Simulation summary

## Be2 Ca1 P2 [P-3m1]
HSE06 + spin-orbit coupling results
undoped Seebeck coefficient at 900 K in the density-of-states scattering model: 555 μV/K

## Bi1 Se2 [C2/m]
r2SCAN + spin-orbit coupling results
remark: The undoped crystal's own electrons and holes change the coefficient by 10 μV/K or more up to 10¹⁸ per cm³ at 600 K and up to 10¹⁹ at 900 K, and the second set's often at heavier doping and lower temperature too. Those values hang on the gap, and on giving electrons and holes the same relaxation time. r2SCAN usually makes a gap too narrow. HSE06 gives these bands a gap of 0.99 eV
undoped Seebeck coefficient at 600 K in the density-of-states scattering model: -522 μV/K
undoped Seebeck coefficient at 900 K in the density-of-states scattering model: -345 μV/K

## Pd5ZnSe [P4/mmm]
r2SCAN + spin-orbit coupling results
remark: The undoped crystal's own electrons and holes change the coefficient by 10 μV/K or more up to 10²¹ per cm³ at 300 K, up to 10²¹ at 600 K and up to 10²¹ at 900 K, and the second set's often at heavier doping and lower temperature too. Those values hang on the overlap, and on giving electrons and holes the same relaxation time. r2SCAN can close a real gap. HSE06 gives these bands no gap
undoped Seebeck coefficient at 300 K in the density-of-states scattering model: 26 μV/K
undoped Seebeck coefficient at 600 K in the density-of-states scattering model: 34 μV/K
undoped Seebeck coefficient at 900 K in the density-of-states scattering model: 33 μV/K

## Bi2 Ca4 Te1 [I-42d]
r2SCAN + spin-orbit coupling results
remark: The undoped crystal's own electrons and holes change the coefficient by 10 μV/K or more up to 10¹⁸ per cm³ at 900 K, and the second set's often at heavier doping and lower temperature too. Those values hang on the gap, and on giving electrons and holes the same relaxation time. r2SCAN usually makes a gap too narrow. HSE06 gives these bands a gap of 1.19 eV
undoped Seebeck coefficient at 600 K in the density-of-states scattering model: 770 μV/K
undoped Seebeck coefficient at 900 K in the density-of-states scattering model: 503 μV/K

## stannite CuZn2GaSe4 [I-42m]
HSE06 + spin-orbit coupling results
undoped Seebeck coefficient at 900 K in the density-of-states scattering model: -962 μV/K

## C3 Er2 Mo2 [C2/m]
r2SCAN + spin-orbit coupling results
remark: The undoped crystal's own electrons and holes change the coefficient by 10 μV/K or more up to 10²¹ per cm³ at 300 K, up to 10²¹ at 600 K and up to 10²¹ at 900 K, and the second set's often at heavier doping and lower temperature too. Those values, of which some even have their sign reversed, hang on the overlap, and on giving electrons and holes the same relaxation time. r2SCAN can close a real gap
undoped Seebeck coefficient at 300 K in the density-of-states scattering model: 4 μV/K
undoped Seebeck coefficient at 600 K in the density-of-states scattering model: 4 μV/K
undoped Seebeck coefficient at 900 K in the density-of-states scattering model: 5 μV/K

## Al1 Se2 Sn1 [I4/mcm]
r2SCAN + spin-orbit coupling results
remark: The undoped crystal's own electrons and holes change the coefficient by 10 μV/K or more up to 10²¹ per cm³ at 300 K, up to 10²¹ at 600 K and up to 10²¹ at 900 K, and the second set's often at heavier doping and lower temperature too. Those values, of which some even have their sign reversed, hang on the overlap, and on giving electrons and holes the same relaxation time. r2SCAN can close a real gap. HSE06 gives these bands no gap
undoped Seebeck coefficient at 300 K in the density-of-states scattering model: 27 μV/K
undoped Seebeck coefficient at 600 K in the density-of-states scattering model: 40 μV/K
undoped Seebeck coefficient at 900 K in the density-of-states scattering model: 53 μV/K

## Sn1 Yb1 Zn1 [P63mc]
r2SCAN + spin-orbit coupling results
remark: The undoped crystal's own electrons and holes change the coefficient by 10 μV/K or more up to 10²¹ per cm³ at 300 K, up to 10²¹ at 600 K and up to 10²¹ at 900 K, and the second set's often at heavier doping and lower temperature too. Those values, of which some even have their sign reversed, hang on the overlap, and on giving electrons and holes the same relaxation time. r2SCAN can close a real gap
undoped Seebeck coefficient at 300 K in the density-of-states scattering model: -94 μV/K
undoped Seebeck coefficient at 600 K in the density-of-states scattering model: -88 μV/K
undoped Seebeck coefficient at 900 K in the density-of-states scattering model: -71 μV/K

## Hf2InC MAX phase
r2SCAN + spin-orbit coupling results
remark: The undoped crystal's own electrons and holes change the coefficient by 10 μV/K or more up to 10²¹ per cm³ at 300 K, up to 10²¹ at 600 K and up to 10²¹ at 900 K, and the second set's often at heavier doping and lower temperature too. Those values hang on the overlap, and on giving electrons and holes the same relaxation time. r2SCAN can close a real gap
undoped Seebeck coefficient at 300 K in the density-of-states scattering model: -3 μV/K

## CuScS2 [P3m1]
HSE06 + spin-orbit coupling results
undoped Seebeck coefficient at 900 K in the density-of-states scattering model: 307 μV/K

## As4 Ba3 Zn2 [C2/m]
r2SCAN + spin-orbit coupling results
remark: The undoped crystal's own electrons and holes change the coefficient by 10 μV/K or more up to 10²⁰ per cm³ at 300 K, up to 10²⁰ at 600 K and up to 10²⁰ at 900 K, and the second set's often at heavier doping and lower temperature too. Those values, of which some even have their sign reversed, hang on the overlap, and on giving electrons and holes the same relaxation time. r2SCAN can close a real gap. HSE06 gives these bands no gap
undoped Seebeck coefficient at 300 K in the density-of-states scattering model: -16 μV/K
undoped Seebeck coefficient at 600 K in the density-of-states scattering model: -29 μV/K
undoped Seebeck coefficient at 900 K in the density-of-states scattering model: -43 μV/K

## As4 Si3 [P-43m]
r2SCAN + spin-orbit coupling results
remark: The undoped crystal's own electrons and holes change the coefficient by 10 μV/K or more up to 10¹⁸ per cm³ at 600 K and up to 10¹⁹ at 900 K, and the second set's often at heavier doping and lower temperature too. Those values hang on the gap, and on giving electrons and holes the same relaxation time. r2SCAN usually makes a gap too narrow. HSE06 gives these bands a gap of 0.92 eV
undoped Seebeck coefficient at 600 K in the density-of-states scattering model: -478 μV/K
undoped Seebeck coefficient at 900 K in the density-of-states scattering model: -329 μV/K

## Ag2 Sn1 Te3 [Cmc21]
HSE06 + spin-orbit coupling results
undoped Seebeck coefficient at 300 K in the density-of-states scattering model: -639 μV/K
undoped Seebeck coefficient at 600 K in the density-of-states scattering model: -321 μV/K
undoped Seebeck coefficient at 900 K in the density-of-states scattering model: -226 μV/K

## Be2 Mg1 P2 [P-3m1]
r2SCAN + spin-orbit coupling results
remark: The undoped crystal's own electrons and holes change the coefficient by 10 μV/K or more up to 10¹⁸ per cm³ at 900 K, and the second set's often at heavier doping and lower temperature too. Those values hang on the gap, and on giving electrons and holes the same relaxation time. r2SCAN usually makes a gap too narrow. HSE06 gives these bands a gap of 1.26 eV
undoped Seebeck coefficient at 600 K in the density-of-states scattering model: -674 μV/K
undoped Seebeck coefficient at 900 K in the density-of-states scattering model: -485 μV/K

## Al1 Au1 Te1 [C2/m]
r2SCAN + spin-orbit coupling results
remark: The undoped crystal's own electrons and holes change the coefficient by 10 μV/K or more up to 10²⁰ per cm³ at 300 K, up to 10²⁰ at 600 K and up to 10²⁰ at 900 K, and the second set's often at heavier doping and lower temperature too. Those values, of which some even have their sign reversed, hang on the overlap, and on giving electrons and holes the same relaxation time. r2SCAN can close a real gap. HSE06 gives these bands no gap
undoped Seebeck coefficient at 300 K in the density-of-states scattering model: 7 μV/K
undoped Seebeck coefficient at 600 K in the density-of-states scattering model: 26 μV/K
undoped Seebeck coefficient at 900 K in the density-of-states scattering model: 39 μV/K

## Hf1 S2 [Fd-3m]
HSE06 + spin-orbit coupling results
undoped Seebeck coefficient at 900 K in the density-of-states scattering model: -704 μV/K

## As6 Ca5 Ga2 [Pbam]
HSE06 + spin-orbit coupling results
undoped Seebeck coefficient at 600 K in the density-of-states scattering model: -400 μV/K
undoped Seebeck coefficient at 900 K in the density-of-states scattering model: -230 μV/K

## Ba2VN3 [Cmce]
r2SCAN + spin-orbit coupling results
undoped Seebeck coefficient at 900 K in the density-of-states scattering model: -823 μV/K

## CuAu-type In0.5Ga0.5P
HSE06 + spin-orbit coupling results
undoped Seebeck coefficient at 900 K in the density-of-states scattering model: -932 μV/K

## CdC10N2H8I2 [Cmmm]
r2SCAN + spin-orbit coupling results
undoped Seebeck coefficient at 900 K in the density-of-states scattering model: 977 μV/K

## ordered AlSb0.125As0.875 [F-43m]
HSE06 + spin-orbit coupling results
undoped Seebeck coefficient at 900 K in the density-of-states scattering model: -735 μV/K

## ordered AgSn0.5Si0.5S2 [Pmn21]
r2SCAN + spin-orbit coupling results
undoped Seebeck coefficient at 900 K in the density-of-states scattering model: -264 μV/K

## Hf2 In1 Pt2 Sb1 [I-42d]
HSE06 + spin-orbit coupling results
undoped Seebeck coefficient at 600 K in the density-of-states scattering model: 167 μV/K
undoped Seebeck coefficient at 900 K in the density-of-states scattering model: 70 μV/K

## Ge2 Nb2 Ru3 [R3m]
r2SCAN + spin-orbit coupling results
remark: The undoped crystal's own electrons and holes change the coefficient by 10 μV/K or more up to 10¹⁸ per cm³ at 300 K, up to 10¹⁹ at 600 K and up to 10²⁰ at 900 K, and the second set's often at heavier doping and lower temperature too. Those values, of which some even have their sign reversed, hang on the gap, and on giving electrons and holes the same relaxation time. HSE06 gives these bands a gap of 0.69 eV
undoped Seebeck coefficient at 300 K in the density-of-states scattering model: -313 μV/K
undoped Seebeck coefficient at 600 K in the density-of-states scattering model: -219 μV/K
undoped Seebeck coefficient at 900 K in the density-of-states scattering model: -172 μV/K

## Bi3 In1 Te6 [R3m]
r2SCAN + spin-orbit coupling results
remark: The undoped crystal's own electrons and holes change the coefficient by 10 μV/K or more up to 10¹⁹ per cm³ at 300 K, up to 10²⁰ at 600 K and up to 10²⁰ at 900 K, and the second set's often at heavier doping and lower temperature too. Those values, of which some even have their sign reversed, hang on the gap, and on giving electrons and holes the same relaxation time. r2SCAN usually makes a gap too narrow. HSE06 gives these bands a gap of 0.03 eV
undoped Seebeck coefficient at 300 K in the density-of-states scattering model: -111 μV/K
undoped Seebeck coefficient at 600 K in the density-of-states scattering model: -80 μV/K
undoped Seebeck coefficient at 900 K in the density-of-states scattering model: -61 μV/K

## La1 Sn1 Zn1 [P63/mmc]
HSE06 + spin-orbit coupling results
undoped Seebeck coefficient at 900 K in the density-of-states scattering model: -2 μV/K

## orthorhombic Ru2Ge3
r2SCAN + spin-orbit coupling results
remark: The undoped crystal's own electrons and holes change the coefficient by 10 μV/K or more up to 10¹⁸ per cm³ at 600 K and up to 10¹⁹ at 900 K, and the second set's often at heavier doping and lower temperature too. Those values hang on the gap, and on giving electrons and holes the same relaxation time. In the DFT code and without spin-orbit coupling, HSE06 gives these bands a gap of 0.87 eV
undoped Seebeck coefficient at 300 K in the density-of-states scattering model: 876 μV/K
undoped Seebeck coefficient at 600 K in the density-of-states scattering model: 440 μV/K
undoped Seebeck coefficient at 900 K in the density-of-states scattering model: 297 μV/K

## Ag2InAlO4 [P-3m1]
r2SCAN + spin-orbit coupling results
remark: The undoped crystal's own electrons and holes change the coefficient by 10 μV/K or more up to 10¹⁸ per cm³ at 900 K, and the second set's often at heavier doping and lower temperature too. Those values hang on the gap, and on giving electrons and holes the same relaxation time. r2SCAN usually makes a gap too narrow. HSE06 gives these bands a gap of 2.03 eV
undoped Seebeck coefficient at 900 K in the density-of-states scattering model: -587 μV/K

## ordered AgIn0.5Ga0.5Se2 [I-4]
HSE06 + spin-orbit coupling results
undoped Seebeck coefficient at 600 K in the density-of-states scattering model: -964 μV/K
undoped Seebeck coefficient at 900 K in the density-of-states scattering model: -637 μV/K

## H6 N2 Se4 Zn1 [P21]
HSE06 + spin-orbit coupling results
undoped Seebeck coefficient at 900 K in the density-of-states scattering model: -976 μV/K

## Ge1 Sb2 Se4 [R-3m]
HSE06 + spin-orbit coupling results
undoped Seebeck coefficient at 300 K in the density-of-states scattering model: -79 μV/K
undoped Seebeck coefficient at 600 K in the density-of-states scattering model: -45 μV/K
undoped Seebeck coefficient at 900 K in the density-of-states scattering model: -52 μV/K

## Ge1 Rb2 Se3 [C2/m]
r2SCAN + spin-orbit coupling results
undoped Seebeck coefficient at 900 K in the density-of-states scattering model: -963 μV/K